Calculated properties

hybrid DFT (HSE06) gives a S_As center in CdAs2 in I4_122 (remark: further charges may be stable) a transition level above valence band (+1/0) of 0.93 eV and a transition level below conduction band (+1/0) of 0.00 eV.
DFT (r2SCAN) gives a Sc_Hf-Mg_Hf pair in HfZrO4 in Pc (chemically ordered alloy) (remark: the host may rearrange around Mg_Hf–Sc_Hf(+1); the host may rearrange around Mg_Hf–Sc_Hf(0)) a transition level above valence band (+1/0) of 0.06 eV.
r²SCAN+rVV10 with HSE06 band edges gives a V_Pb center in PbSe2 in Pa-3 (remark: further charges may be stable; From another starting structure this defect rearranged the whole cell, so a lower form exists, its energies are upper limits, and its levels may be wrong; Its formation energy is below zero at every Fermi level, so either the crystal takes up this defect in bulk, or a competing phase that would limit it isn't listed) a transition level above valence band (-2/-4) of 0.32 eV and a transition level below conduction band (-2/-4) of 0.60 eV.
DFT (r2SCAN) gives Al on Si's site next to interstitial H in ZrSiO4 in I41/amd a transition level above valence band (0/-2) of 4.32 eV.
DD-RSH-CAM predicts that Y on Sr's site in SrY2Si3O10 in P-1 has a transition level above valence band (+1/0) of 7.71 eV, a transition level below conduction band (+1/0) of 1.14 eV, a transition level above valence band (0/-1) of 7.77 eV, a transition level below conduction band (0/-1) of 1.08 eV, a transition level above valence band (-1/-2) of 8.38 eV and a transition level below conduction band (-1/-2) of 0.48 eV.
r²SCAN with HSE06 band edges predicts that Si on Al's site in BaAl4O7 in Pnma (site 8d at 0.09 0.63 0.29) (remark: further charges may be stable) has a transition level above valence band (+1/-1) of 5.94 eV and a transition level below conduction band (+1/-1) of 0.09 eV.
hybrid DFT (HSE06) gives a V_Sb center in chalcopyrite ZnSiSb2 a transition level above valence band (-1/-2) of 0.77 eV, a transition level below conduction band (-1/-2) of 0.41 eV, a transition level above valence band (-2/-3) of 1.06 eV and a transition level below conduction band (-2/-3) of 0.12 eV.
r²SCAN with HSE06 band edges predicts that N on O's site in LiGeBO4 in I-4 has a transition level above valence band (+3/+2) of 0.30 eV, a transition level below conduction band (+3/+2) of 6.48 eV, a transition level above valence band (+2/+1) of 0.84 eV, a transition level below conduction band (+2/+1) of 5.95 eV, a transition level above valence band (+1/0) of 1.38 eV and a transition level below conduction band (+1/0) of 5.40 eV.
hybrid DFT (HSE06) predicts that Li vacancy in LiMg2RuH7 in P63/mmc has a transition level above valence band (+3/-1) of 1.87 eV and a transition level below conduction band (+3/-1) of 2.67 eV.
DFT (r2SCAN) gives C on Si's site next to interstitial O in 4H-SiC in P63mc (remark: C_Si–O_i(+3) can rearrange into a lower defect; the host may rearrange around C_Si–O_i(+3); C_Si–O_i(+1) can rearrange into a lower defect; C_Si–O_i can rearrange into a lower defect) a transition level above valence band (+3/+1) of -0.22 eV.
PBE0 predicts that a Ta_Hf-Sr_Hf pair in ferroelectric orthorhombic HfO2 (remark: the host may rearrange around Sr_Hf–Ta_Hf(+1)) has a transition level above valence band (+1/-1) of 1.44 eV.
hybrid DFT (HSE06) predicts that a V_Cd center in Cd4ZnSe5 in R3m (3a (0, 0, 0.2)) has a transition level above valence band (+2/0) of 0.50 eV, a transition level below conduction band (+2/0) of 1.07 eV, a transition level above valence band (0/-1) of 0.54 eV, a transition level below conduction band (0/-1) of 1.03 eV, a transition level above valence band (-1/-2) of 0.72 eV and a transition level below conduction band (-1/-2) of 0.84 eV.
hybrid DFT (HSE06) predicts that a C_As center in K3Ag3As2 in R-3m has a transition level above valence band (+1/0) of 0.17 eV, a transition level below conduction band (+1/0) of 1.47 eV, a transition level above valence band (0/-1) of 1.05 eV and a transition level below conduction band (0/-1) of 0.59 eV.
r²SCAN+rVV10 with HSE06 band edges predicts that a H_i center in AsSe2 in C2 has a transition level above valence band (+1/-1) of 0.76 eV and a transition level below conduction band (+1/-1) of 1.00 eV.
r²SCAN with HSE06 band edges gives a Mg_Sc center in ScAl3C3 in P6_3/mmc a transition level above valence band (0/-1) of 0.00 eV and a transition level below conduction band (0/-1) of 0.74 eV.
DFT (r2SCAN) predicts that a S_N-S_N pair in wurtzite AlN in P6_3mc has a transition level above valence band (+2/+1) of 4.13 eV, a transition level above valence band (+1/0) of 4.61 eV and a transition level above valence band (0/-1) of 4.92 eV.